DFT results

| crystal | space group | method | result |
|---|---|---|---|
| MgAl2SnAs4 | I-42m | DFT-PBEsol | unit-cell volume (16 atoms) 400.1 Å³; volume per atom 25.00 Å³ |
| Cu₂ZnTiS₄ | I4̄, tetragonal | r2SCAN+D3(BJ) | unit-cell volume (16 atoms) 296.2 Å³ |